First-principles data

| Crystal | Functional | Remark | Vibrational entropy at 300 K [k_B per atom] | ZPVE [meV/atom] |
|---|---|---|---|---|
| melt-quenched amorphous Hf0.57Mg0.43O1.57 | r2SCAN+rVV10 | a learned potential made the glass | 2.29 | 68.9 |
| melt-quenched amorphous Al0.64Si0.36O1.68 | r2SCAN+rVV10 | a learned potential made the glass | 1.62 | 96.5 |
| melt-quenched amorphous La0.41Al0.28Hf0.17Si0.14O1.66 | r2SCAN+rVV10 | a learned potential made the glass | 2.41 | 72.4 |
| melt-quenched amorphous In0.75Zn0.13Ge0.12O1.5 | r2SCAN+rVV10 | a learned potential made the glass | 2.67 | 62.1 |
| amorphous Si93Al7 oxynitride with 93% N | r2SCAN+rVV10 | a learned potential made the glass | 1.202 | 111 |
| melt-quenched amorphous Te0.56Ge0.39P0.05 | r2SCAN+rVV10 | a learned potential made the glass | 5.42 | 22.2 |
| melt-quenched amorphous C-Si (46 at.% Si, balance C, mass density 2.598 g cm⁻³) | r2SCAN+rVV10 | a learned potential made the glass; the glass is under strong stress | 1.29 | 100 |
| melt-quenched amorphous Zn0.42Sn0.37In0.21Ox | r2SCAN+rVV10 | a learned potential made the glass | 2.62 | 62.6 |
| melt-quenched amorphous silicon magnesium lanthanum oxynitride (Mg/(Si+Mg+La) = 0.39, La/(Si+Mg+La) = 0.08, N/(N+O) = 0.15) | r2SCAN+rVV10 | a learned potential made the glass | 1.82 | 91.2 |
| melt-quenched amorphous Ge0.32Se0.28As0.2Te0.2 | r2SCAN+rVV10 | a learned potential made the glass | 4.96 | 25.9 |
| melt-quenched amorphous S0.5Sb0.27Se0.18Ge0.05 | r2SCAN+rVV10 | a learned potential made the glass | 4.49 | 32.3 |
| melt-quenched amorphous silicon aluminum oxynitride (Al/(Si+Al) = 0.38, N/(N+O) = 0.15) | r2SCAN+rVV10 | a learned potential made the glass; the cells have voids | 1.59 | 101 |
| melt-quenched amorphous Zn0.75Si0.25O1.25 | r2SCAN+rVV10 | a learned potential made the glass | 2.49 | 72.6 |
| melt-quenched amorphous Se0.48Ge0.35Te0.17 | r2SCAN+rVV10 | a learned potential made the glass | 4.99 | 26.3 |
| melt-quenched amorphous Ta0.54Ti0.36Hf0.1O2.27 | r2SCAN+rVV10 | a learned potential made the glass | 2.33 | 72.4 |
| amorphous In80Zr12Hf8 oxide | r2SCAN+rVV10 | a learned potential made the glass | 2.65 | 61.1 |